Computed values

amorphous (SiO₂)₀.₉₀₇(B₂O₃)₀.₀₉₃ by r2SCAN+rVV10 (remark: a learned potential made the glass; the cells have voids) → mean Born charge (B) 2.23 e, mean Born charge (O) -1.59 e, mean Born charge (Si) 3.21 e
amorphous Si76B24 oxynitride with 30% N by r2SCAN+rVV10 (remark: a learned potential made the glass) → mean Born charge (B) 2.03 e, mean Born charge (N) -1.99 e, mean Born charge (O) -1.72 e, mean Born charge (Si) 3.23 e
amorphous Al₀.₄₈Hf₀.₄₂Si₀.₀₅Zr₀.₀₅O₁.₀₁₂N₀.₄₉₉ by r2SCAN+rVV10 (remark: a learned potential made the glass) → mean Born charge (Al) 2.89 e, mean Born charge (Hf) 4.58 e, mean Born charge (N) -2.76 e, mean Born charge (O) -2.28 e, mean Born charge (Si) 3.26 e, mean Born charge (Zr) 4.66 e
amorphous (Ga₂O₃)₀.₃₀₅(Ta₂O₅)₀.₂₅₈(HfO₂)₀.₄₃₈ by r2SCAN+rVV10 (remark: a learned potential made the glass) → mean Born charge (Ga) 3.16 e, mean Born charge (Hf) 4.97 e, mean Born charge (O) -2.28 e, mean Born charge (Ta) 5.71 e
amorphous (ZrO₂)₀.₅(TiO₂)₀.₃(PbO)₀.₂ by r2SCAN+rVV10 (remark: a learned potential made the glass) → mean Born charge (O) -2.61 e, mean Born charge (Pb) 3.25 e, mean Born charge (Ti) 4.80 e, mean Born charge (Zr) 5.22 e
amorphous (SiO₂)₀.₅₉₆(MgO)₀.₃₄(Al₂O₃)₀.₀₆₄ by r2SCAN+rVV10 (remark: a learned potential made the glass) → mean Born charge (Al) 2.69 e, mean Born charge (Mg) 2.04 e, mean Born charge (O) -1.68 e, mean Born charge (Si) 3.12 e
amorphous (SiO₂)₀.₇₃₄(B₂O₃)₀.₂₀₃(Al₂O₃)₀.₀₆₃ by r2SCAN+rVV10 (remark: a learned potential made the glass) → mean Born charge (Al) 2.66 e, mean Born charge (B) 2.19 e, mean Born charge (O) -1.59 e, mean Born charge (Si) 3.22 e
amorphous As43Se57 by r2SCAN+rVV10 (remark: a learned potential made the glass) → mean Born charge (As) 1.58 e, mean Born charge (Se) -1.20 e
amorphous Si₀.₆₅Ba₀.₃₅O₀.₅₈₂N₀.₇₁₂ by r2SCAN+rVV10 (remark: a learned potential made the glass) → mean Born charge (Ba) 2.68 e, mean Born charge (N) -2.35 e, mean Born charge (O) -2.05 e, mean Born charge (Si) 2.96 e
amorphous (ZrO₂)₀.₄₀₅(Al₂O₃)₀.₁₅₆(TiO₂)₀.₂₄₃(SiO₂)₀.₁₉₇ by r2SCAN+rVV10 (remark: a learned potential made the glass) → mean Born charge (Al) 3.01 e, mean Born charge (O) -2.22 e, mean Born charge (Si) 3.61 e, mean Born charge (Ti) 4.52 e, mean Born charge (Zr) 5.02 e
amorphous (ZnO)₀.₅₈(Ga₂O₃)₀.₁₄₈(ZrO₂)₀.₂₃₇(In₂O₃)₀.₀₃₆ by r2SCAN+rVV10 (remark: a learned potential made the glass) → mean Born charge (Ga) 2.92 e, mean Born charge (In) 3.30 e, mean Born charge (O) -2.17 e, mean Born charge (Zn) 2.13 e, mean Born charge (Zr) 4.93 e
amorphous (HfO₂)₀.₅(TiO₂)₀.₃₃(WO₃)₀.₁₇ by r2SCAN+rVV10 (remark: a learned potential made the glass) → mean Born charge (Hf) 5.22 e, mean Born charge (O) -2.40 e, mean Born charge (Ti) 4.91 e, mean Born charge (W) 5.73 e
amorphous Si53Mg31Sr16 oxide by r2SCAN+rVV10 (remark: a learned potential made the glass) → mean Born charge (Mg) 2.00 e, mean Born charge (O) -1.71 e, mean Born charge (Si) 3.03 e, mean Born charge (Sr) 2.42 e
amorphous (HfO₂)₀.₆₂₇(SiO₂)₀.₂₉₂(Al₂O₃)₀.₀₈₁ by r2SCAN+rVV10 (remark: a learned potential made the glass) → mean Born charge (Al) 2.92 e, mean Born charge (Hf) 4.75 e, mean Born charge (O) -2.14 e, mean Born charge (Si) 3.47 e
amorphous Si81Zr19 oxynitride with 65% N by r2SCAN+rVV10 (remark: a learned potential made the glass) → mean Born charge (N) -2.48 e, mean Born charge (O) -2.10 e, mean Born charge (Si) 3.32 e, mean Born charge (Zr) 4.48 e
melt-quenched amorphous Hf0.38La0.33Si0.29Ox by r2SCAN+rVV10 (remark: a learned potential made the glass) → mean Born charge (Hf) 4.70 e, mean Born charge (La) 4.14 e, mean Born charge (O) -2.23 e, mean Born charge (Si) 3.29 e
amorphous (SiO₂)₀.₇₉₃(B₂O₃)₀.₁₁₇(CaO)₀.₀₈₉ by r2SCAN+rVV10 (remark: a learned potential made the glass; the cells have voids) → mean Born charge (B) 2.16 e, mean Born charge (Ca) 2.29 e, mean Born charge (O) -1.61 e, mean Born charge (Si) 3.21 e
amorphous As₄₀Te₆₀ (at.%) by r2SCAN+rVV10 (remark: a learned potential made the glass) → mean Born charge (As) 0.73 e, mean Born charge (Te) -0.48 e
amorphous Ge34Te37Se29 by r2SCAN+rVV10 (remark: a learned potential made the glass) → mean Born charge (Ge) 2.27 e, mean Born charge (Se) -1.65 e, mean Born charge (Te) -0.75 e
amorphous (In₂O₃)₀.₆₇(Al₂O₃)₀.₃₃ by r2SCAN+rVV10 (remark: a learned potential made the glass) → mean Born charge (Al) 2.79 e, mean Born charge (In) 3.21 e, mean Born charge (O) -2.06 e
amorphous Si₀.₇₈B₀.₁₄Ca₀.₀₈O₀.₂₉₃N₁.₀₃₈ by r2SCAN+rVV10 (remark: a learned potential made the glass) → mean Born charge (B) 2.07 e, mean Born charge (Ca) 2.47 e, mean Born charge (N) -2.33 e, mean Born charge (O) -1.96 e, mean Born charge (Si) 3.23 e